First-principles data

Zr3ReOs2Sn3 (space group P-62m) by r²SCAN -> ΔHf -0.37 eV per atom
rhombohedral Na5O2Cl (space group R3m, no. 160) by r2SCAN+rVV10 -> net magnetization 0.00 μB per atom
NbOCl2 (space group Fddd) by HSE -> calculated bandgap energy 1.83 eV
monoclinic La2C2Cl (space group C2/c, no. 15) by r²SCAN -> density 5.31 g/cm^3, energy above the convex hull of competing phases -50 meV/atom, atomisation energy per atom 6.03 eV per atom, electronic density of states at the Fermi level N(EF) 0.24 per eV per atom
orthorhombic NaTlPtSe2 (space group Cmc2_1, no. 36) by HSE -> volume per atom 25.3 Å³/atom
α-cristobalite SiO2 (space group P41212), (001) surface, 7.1 Å film by HSE06@PBE -> calculated bandgap energy 5.43 eV; vs experimental value: bulk SiO2 (amorphous, fused silica): band gap = 8.9 eV
tetragonal Rb6CdBr8F32 (space group P422, no. 89) by r2SCAN+rVV10 -> density 3.61 g/cm^3, energy above the convex hull of competing phases 19 meV/atom, atomisation energy per atom 2.66 eV per atom
cubic Os2FeSi (space group Fm-3m, no. 225) by r²SCAN -> maximum local magnetic moment 3.19 Bohr magnetons, magnetization 0.91 T, magnitude of the spin polarisation of the Fermi-level density of states 81 %, energy by which FM order is favored over the best competing order 19 meV per magnetic atom
monoclinic CuNiO2 (space group C2/m, no. 12) by r2SCAN+U -> density 6.65 g/cm^3, energy above the convex hull of competing phases 31 meV/atom
SrAl2ZrO6 (space group P4/mmm) by HSE -> calculated minimum direct energy gap 3.791 eV
rhombohedral Y2CuCoO6 (space group R-3, no. 148) by r2SCAN+rVV10 -> maximum local magnetic moment 0.88 Bohr magnetons, magnetization 0.22 T, energy by which FM order is favored over the best competing order 36 meV per magnetic atom
HgAs2O6 (space group P-31m) by r2SCAN+rVV10 -> G-modulus 48 GPa, Young's modulus E 129 GPa